Task: estimate the GW (G₀W₀@r2SCAN) result for cubic Ba2PtHfO6 (Fm-3m).
Answer: calculated energy gap 3.74 eV